Calculations on Ni2B in I4/mcm with r2SCAN meta-GGA yield a magnetic moment of 0.00 μB per formula unit.
With r2SCAN+U+rVV10, we obtain for NaWCl₆ in C2/c, #15 a net moment per formula unit of 0.00 μB.
Calculations on Gd₂Co₃Ga in R3̄m, #166 with r2SCAN meta-GGA yield a magnetic moment of 14.00 μB per formula unit.
With r2SCAN meta-GGA, we obtain for CoGaV₃Se₈ in R3m, #160 a total magnetic moment of 0.00 μB/formula unit.
Calculations on Ag₇CoCr₈Zr₈S₃₂ in Fmm2, #42 with r2SCAN meta-GGA (remark: the magnetic order is undecided) yield a magnetic moment of 0.00 μB per formula unit.
With HSE06 hybrid DFT, we obtain for RbFeTe2 in I-4m2 a magnetic moment of 0.00 μB per formula unit.
With r2SCAN meta-GGA, we obtain for MgP₂O₆ in P4₃2₁2, #96 a net moment per formula unit of 0.00 μB.
Calculations on Ba2CeO4 in Pbam with r2SCAN meta-GGA yield a net moment of 0.00 μB/formula unit.
Calculations on CsAgHfSe₃ in P2₁/m, #11 with r2SCAN+rVV10 yield a total spin moment of 0.00 μB per formula unit.
Calculations on EuBi₃O₄Cl₃ in I4mm, #107 with r2SCAN+rVV10 (remark: the magnetic order is undecided) yield a magnetic moment of 6.66 μB per formula unit.
Calculations on CaAu₂O₃ in Pccm, #49 with r2SCAN meta-GGA yield a total magnetic moment of 0.00 μB/formula unit.
Calculations on LiAlCl₄ in P4̄2c, #112 with r2SCAN meta-GGA yield a total magnetic moment of 0.00 μB per formula unit.